Within DFT-LDA, BaZnGa2Al in I-4m2 (remark: without LO-TO splitting) is found to have a top optical phonon of 260 cm⁻¹.
Within DFT (PBEsol), Ir2Rh in Immm (remark: without LO-TO splitting) is found to have a top optical phonon of 198 cm⁻¹.
AgAl2AuTe4 in I-4 was studied in r2SCAN+rVV10 (remark: without LO-TO splitting), where its top optical phonon equals 317 cm⁻¹.
Ti3TaC4 in Pm-3m was studied in DFT (r2SCAN) (remark: without LO-TO splitting), where its top optical phonon equals 646 cm⁻¹.
GaLaMgZn2 in I-4m2 was studied in PET-OMat-S (machine-learned potential) (remark: without LO-TO splitting), where its top optical phonon equals 241 cm⁻¹.
Within PBEsol+U, AgF7Ir in Pnma (remark: without LO-TO splitting) is found to have a top optical phonon of 700 cm⁻¹.
BaSe3 in P-421m (at 1.5 GPa) was studied in DFT (r2SCAN) (remark: without LO-TO splitting), where its top optical phonon equals 256 cm⁻¹.
Within DFT (r2SCAN), ordered Ta0.5Nb0.5Bi in Pmm2 (remark: without LO-TO splitting) is found to have a top optical phonon of 208 cm⁻¹.